DFT results

According to DFT-r2SCAN, Y$_6$Se$_3$S$_2$ [C2/m] has a theoretical energy gap of 0.00 eV.
According to r²SCAN+rVV10, Hg$_2$Sn$_{17}$ intermetallic [Fd$\bar{3}$m] has a theoretical energy gap of 0.99 eV.
At the DFT-HSE06 level, a randomly substituted solid solution of Cd$_x$Sr$_{1-x}$S (x = 0.938) [P6$_3$mc] shows a theoretical energy gap of 2.31 eV.
At the DFT-HSE06 level, ZnAl2SiN4 [Pc] shows a theoretical energy gap of 5.08 eV.